Calculated properties

La2Ni3GaSn4 in P-4m2, #115 by r²SCAN => cell volume V 210.0 Å³, number of formula units Z 1
alpha-vanadia by r²SCAN+rVV10 => unit cell volume 172.6 Å³, number of atoms in the cell 14
TiNb2MoN4 in R-3m, #166 by PBE => volume of the conventional unit cell (hexagonal axes) 248.4 Å³, number of formula units Z 3
RbSc7Ta2B16O2 in P2/m by r²SCAN+rVV10 => unit cell volume (Z = 2) 576.2 Å³
CoPt3Si4 in Pm by SevenNet-l3i5 (machine-learned potential) => unit-cell volume 115.2 Å³, number of atoms in the cell 8, volume per atom 14.40 Å³
Mg2Mn3O8 in Pmn21, #31 by r²SCAN+U => unit-cell volume 264.2 Å³, number of formula units Z 2
Sn4PbTe5 in I4/mmm, #139 by r²SCAN => volume of the conventional unit cell 656.8 Å³, number of formula units Z 2
PaP in Fm-3m, #225 by r²SCAN => unit cell volume (Z = 4) 177.2 Å³, volume per atom 22.15 Å³
W5ReSi12 in Cmme, #67 by r²SCAN => unit-cell volume 960.5 Å³, number of atoms in the cell 72
C5H5AuClOP in Fdd2, #43 by r²SCAN+rVV10 => unit-cell volume (224 atoms) 2753 Å³, volume per atom 12.29 Å³
Pt3Tl4Bi2 in I4/mcm, #140 by r²SCAN => unit cell volume 884.2 Å³, number of atoms in the cell 36
Li12AuPa3Se16 in C2 by r²SCANh => cell volume V (Z = 2) 1384 Å³, volume per atom 21.63 Å³
NaIrSe2 in P-3m1, #164 by r²SCAN => volume of the unit cell 82.08 Å³, number of atoms in the cell 4
YInSe2 in R3m by PET-OMAD-S (machine-learned potential) => unit cell volume (hexagonal axes) 328.5 Å³, number of formula units Z 3
GaAlNP in P3m1, #156 by LAK => unit cell volume (Z = 1) 62.04 Å³, volume per atom 15.51 Å³
MgInAlO4 in Imma, #74 by PBE => cell volume 321.8 Å³, number of atoms in the cell 28
Sn3S5Se in P3m1, #156 by rev-vdW-DF2 => unit cell volume 202.0 Å³, number of formula units Z 1, volume per atom 22.44 Å³
HfSeHBr in R3m, #160 by MACE-MPA-0+D3(BJ) (machine-learned potential) => unit cell volume (hexagonal axes) 225.9 Å³, number of formula units Z 3, volume per atom 18.83 Å³
inverse perovskite Ca3SnO by r²SCAN => conventional cell volume 111.6 Å³, number of atoms in the cell 5
Ir4Bi3SbP4 in P1 by PET-OMat-S (machine-learned potential) => unit cell volume (12 atoms) 239.4 Å³, volume per atom 19.95 Å³
Ca4Nb2O9 in P21/c, #14 by r²SCAN => unit cell volume 766.8 Å³, number of atoms in the cell 60
antifluorite dimagnesium germanide by PET-MAD-S 1.6+D3(BJ) (machine-learned potential) => cell volume V 253.1 Å³, number of formula units Z 4
Ca2AgAlTe4 in I-42m, #121 by LDA => cell volume (Z = 2) 555.4 Å³
MoAl5 in R-3c, #167 by r²SCAN => unit cell volume (hexagonal axes, 36 atoms) 545.8 Å³, volume per atom 15.16 Å³